Simulation summary

r2SCAN+rVV10 run on monoclinic RbYNiS3 in #11 finished: hull distance = 84 meV per atom, energy of cohesion = 4.76 eV/atom, D_calc = 3.55 g cm⁻³
r²SCAN run on orthorhombic NaTi2O4 in #62 finished: Curie temp. = 119 K, TMF = 311 K, Curie–Weiss temperature = 304 K, energy width of the spin-wave spectrum = 698 meV